Q: What does r2SCAN give for GeIrTe [Pbca]?
A: The volume of the conventional unit cell (24 atoms) is 478.8 Å³.

Q: What does rMS-RPBEl give for NbAuAl2 [P4/mmm]?
A: The volume of the conventional unit cell is 64.51 Å³ and the number of formula units Z is 1.

Q: What does r2SCAN give for HfZr2Ru9C3 [P-3m1]?
A: The volume of the conventional unit cell is 202.2 Å³ and the number of atoms in the cell is 15.

Q: What does PBEsol give for AuAlF6 [R-3]?
A: The volume of the conventional unit cell (hexagonal axes) is 296.7 Å³ and the number of formula units Z is 3.

Q: What does MACE-MPA-0+D3(BJ) (machine-learned potential) give for Be3Cd2Zn2Se7 [R3m]?
A: The volume of the conventional unit cell (hexagonal axes, 42 atoms) is 910.6 Å³ and the volume per atom is 21.68 Å³.

Q: What does r2SCAN give for B27 YCu?
A: The volume of the conventional unit cell is 171.8 Å³ and the number of atoms in the cell is 8.

Task: estimate the PET-OMAD-S (machine-learned potential) result for NiCuAl2 [P4/mmm].
Answer: volume of the conventional unit cell 49.06 Å³ and number of atoms in the cell 4

Q: What does MACE-MPA-0 (machine-learned potential) give for TaNbO5 [P1]?
A: The volume of the conventional unit cell (Z = 1) is 101.2 Å³ and the volume per atom is 14.46 Å³.

Task: estimate the LDA result for TeAsCl [P3m1].
Answer: volume of the conventional unit cell 75.66 Å³, number of atoms in the cell 3 and volume per atom 25.22 Å³

Task: estimate the r2SCAN result for TiFe4Pd [F-43m].
Answer: volume of the conventional unit cell (Z = 4) 315.6 Å³

Q: What does GFN1-xTB (tight binding) give for ordered CuI0.25Br0.75 [P-43m]?
A: The volume of the conventional unit cell (8 atoms) is 206.7 Å³.

Task: estimate the optB86b-vdW result for B2 TiAl.
Answer: volume of the conventional unit cell 31.86 Å³ and number of atoms in the cell 2